## ordered Mg0.2Cd0.8Te (I-4m2), Cd vacancy, atomic position 4e: 0, 0, 0.2
r²SCAN+rVV10 with HSE06 band edges results
remark: further charges may be stable
charge-state transition level (2+/0) referenced to the VBM: 0.20 eV
charge-state transition level (2+/0) under the CBM: 1.66 eV
charge-state transition level (−/2−) referenced to the VBM: 0.70 eV
charge-state transition level (−/2−) under the CBM: 1.16 eV

## LuGaO3 (P63cm)
r2SCAN results
effective mass of conduction electrons within the a–b plane: 0.37 mₑ
electron effective mass along c: 0.41 mₑ

## YNiGe2 (Cmcm)
r2SCAN results
intraband plasma frequency: 4.51 eV
Fermi-surface rms average of vF: 5.82 ×10⁵ m/s
ρλ: 15.4 ×10⁻¹⁶ Ω m²
plasma frequency along the direction where it is lowest: 3.54 eV
ωp,max: 4.99 eV
resistivity–mean free path product along the best axis: 13.0 ×10⁻¹⁶ Ω m²

## L12 ScPd3, (100) surface
r2SCAN results
surface energy: 1.79 J/m²

## CrMo2Se2S4 (R3m), at 300 K
r²SCAN+rVV10 results
heat-carrier mean free path (median): 140 nm
median vg (heat carriers): 3.5 km/s
median phonon lifetime (heat-carrying modes): 30 ps

## Sn(AsO4)F (Pnma), hole transport
HSE06 + SOC results
maximum power factor divided by relaxation time at 300 K: 9.3 ×10¹⁰ W/(m K² s)
maximum power factor divided by relaxation time at 600 K: 14 ×10¹⁰ W/(m K² s)
maximum power factor divided by relaxation time at 900 K: 15 ×10¹⁰ W/(m K² s)

## CaNiAs2O7 (P21/c)
HSE06 results
calculated E_gap: 4.78 eV

## C10H8CdN2O4S (P-421m), electrons
r²SCAN + SOC results
remark: The electrons are so heavy that they may hop rather than move in bands, which the calculation assumes
Seebeck coefficient (1e+18 cm⁻³ doping, 600 K): -752 uV/K
Seebeck coefficient (1e+19 cm⁻³ doping, 600 K): -554 uV/K
Seebeck coefficient (1e+20 cm⁻³ doping, 600 K): -354 uV/K
Seebeck coefficient (1e+21 cm⁻³ doping, 600 K): -147 uV/K

## Ba2Au7Al12 (P-6)
r2SCAN results
density of states at the Fermi level: 0.32 per eV per atom

## Li4Tm3YSe8 (R-3m)
r2SCAN results
NN Li–Se separation: 2.81 angstrom
NN Tm–Se separation: 2.82 angstrom
NN Y–Se separation: 2.85 angstrom

## La2Fe4Sb5 (Cm)
r2SCAN results
smallest iron–iron separation d_min: 2.38 angstrom
NN Fe–Sb separation: 2.54 angstrom
smallest antimony–antimony separation d_min: 3.11 angstrom
NN La–Sb separation: 3.32 angstrom

## tetragonal perovskite BaTiO3, La-for-Ti substitution
r²SCAN with HSE06 band edges results
remark: further charges may be stable; By its imaginary polar vibration the perfect crystal would distort at 0 K, and these numbers are for the undistorted form
number of unpaired electrons in the 0 charge state: 1
number of unpaired electrons in the -1 charge state: 0.00